Calculated properties

Q: What does VASP (PBE) with frozen cores give for W-4Re (ε_glide = −1%, ε_normal = +0.5%) (remark: counted from the easy core)?
A: The hard-core energy is 146 meV per b.